{"formula": "La2B5", "sg": "#14", "xc": "r2SCAN meta-GGA", "unit cell volume [Å³]": 401.8, "number of formula units Z": 4}